{"compound": "AcLaTl2Se4", "space_group": "P2/m", "method": "HSE06", "unit cell volume (Z = 1) [Å³]": 268.6}
{"compound": "rhombohedral NaLuP2O6", "space_group": "R3, rhombohedral", "method": "r2SCAN+D3(BJ)-ATM", "conventional cell volume (hexagonal axes) [Å³]": 410.6, "number of formula units Z": 3}
{"compound": "AcPtIn", "space_group": "P-62m", "method": "r2SCAN", "cell volume [Å³]": 231.8, "number of formula units Z": 3}
{"compound": "CdZn3Te4", "space_group": "P-43m", "method": "PET-MAD-S 1.6 (machine-learned potential)", "cell volume [Å³]": 240.8, "number of atoms in the cell": 8}